Calculated properties

At the MACE-MPA-0 (machine-learned potential) level, ScCdNi4 [F-43m] (-2% uniaxial strain along [001]) shows a frequency of the lowest Γ-point optical mode (negative values denote imaginary frequencies) of 112.6 cm-1.

According to SevenNet-0 (machine-learned potential), Ag2Pd [P-3m1] (on the lattice of PdZn2) has a frequency of the lowest Γ-point optical mode (negative values denote imaginary frequencies) of 102.9 cm-1.

At the HISS level, cobalt monoboride [Pnma] (+0.8% biaxial strain in the (001) plane) shows a frequency of the lowest Γ-point optical mode (negative values denote imaginary frequencies) of 189.3 cm-1.

According to PBEsol, H4SnNI3 [R3] has a frequency of the lowest Γ-point optical mode (negative values denote imaginary frequencies) of 37.50 cm-1 and an average high-frequency dielectric constant of 6.379.

According to PET-OMat-S (machine-learned potential), Bi2SnZn [I-42d] (-1.5% uniaxial strain along [001]) has a frequency of the lowest Γ-point optical mode (negative values denote imaginary frequencies) of 31.40 cm-1.

According to PBEsol, ZnYMgCa [P4mm] has a frequency of the lowest Γ-point optical mode (negative values denote imaginary frequencies) of 116.0 cm-1, an ab-plane electron-phonon resistivity at 300 K of 45.56 micro-ohm cm, a c-axis electron-phonon resistivity at 300 K of 45.24 micro-ohm cm, an electron-phonon coupling constant λ of 0.397 and an electron MFP at 300 K of 4.358 nm.

At the HSE06 level, AlSrF6 [Fm-3m] (+3.6% biaxial strain in the (001) plane) shows a frequency of the lowest Γ-point optical mode (negative values denote imaginary frequencies) of 61.37 cm-1.

According to PBEsol, Ag2RbK3Sb2 [Pm] has a frequency of the lowest Γ-point optical mode (negative values denote imaginary frequencies) of 54.62 cm-1.